Simulation summary

Crystal	Symmetry	Case	Theory	Remark	Formation enthalpy [eV per atom]	lab value
Sc2Ti4Cu3	I4/mmm	-	PBE	-	-0.11	-
Cs1 Ga2 In3 Te8	C2/m, no. 12	-	r2SCAN+rVV10	-	-0.52	-
Li2 Mn1 N2	Ibam, no. 72	-	r²SCAN	-	-0.64	-
As1 Te1 Zr1	Immm, no. 71	-	r²SCAN	-	-1.00	-
ordered ScCd0.5Hg0.5InC2	P-4m2, no. 115	1 + 1 superlattice	PBE	-	0.81	-
LiN3	I-4m2	-	r²SCAN	-	-0.14	LiN3 (C2/m): formation enthalpy = 10.8 kJ/mol (298 K)
scheelite-type SrWO4	-	-	HSE06	-	-2.69	formation enthalpy = -1656 kJ/mol (tetragonal)
Br12 Ga4 Rb3 Sb1	I23, no. 197	-	r2SCAN+rVV10	-	-1.23	-
Cu2ZnGeSe4	P-42c	-	r²SCAN	-	-0.44	-
LaMgAg2	Fm-3m	-	r²SCAN	-	-0.25	-
ordered Ba0.5Sr0.5Cu2O2	I-4m2, no. 119	-	r²SCAN	-	-1.50	-
calcite-type CdCO3	-	-	r²SCAN	-	-1.52	formation enthalpy = -750.6 kJ/mol
KHCO3	P21/c	-	PBE0	-	-1.59	formation enthalpy = -963.2 kJ/mol (298 K)
Br4 La1 Na3 O1	P4/nmm, no. 129	-	r²SCAN	-	-2.29	-
TlFeF4	P4/mbm	-	r2SCAN+U	-	-2.44	-
CuAsTe2	R-3m	-	PBEsol	-	0.02	-
Al1 Zn1	P4/nmm, no. 129	-	PBEsol	-	0.01	-
Ca1 Ge2 Pd1 Rh1	I-4m2, no. 119	-	r²SCAN	-	-0.77	-
InAl2SbAs2	I-4m2	-	LDA	doubtful: it includes the strain energy of another functional's geometry	-0.27	-
Ca3 Pa2 Si10	R-3m, no. 166	-	r²SCAN	-	-0.36	-
Mg1 Np1 O4	Cmmm, no. 65	-	r²SCAN	-	-3.04	-
ordered Mg0.4Zn0.6Se	R3m, no. 160	-	MACE-MPA-0 (machine-learned potential)	-	-0.93	-
HfS2	Fd-3m	-	r²SCAN	-	-1.79	-
KBeH3 perovskite	-	-	r²SCAN	-	-0.04	-
Cr2 Ge1 Ru2	R-3m, no. 166	-	PBEsol	-	-0.13	-
S10 Sb1 Ta3	P4mm, no. 99	-	SevenNet-l3i5 (machine-learned potential)	-	-0.30	-
Ca1 Li1 Si1	P-6m2, no. 187	-	r2SCAN+rVV10	-	-0.37	-
Hf1 N3 Ti2	I4/mmm, no. 139	-	LAK	doubtful: it includes the strain energy of another functional's geometry	-1.80	-
half-Heusler MgNiSb	-	-	r²SCAN	-	-0.44	-
F4 K2 Mg1	Fd-3m, no. 227	-	r²SCAN	-	-3.24	-
Re1 Te1 Zr1	P4/nmm, no. 129	-	r2SCAN+rVV10	-	-0.32	-
F2 I2 Pb2 Xe1	I4/mmm, no. 139	-	r2SCAN+rVV10	-	-1.46	-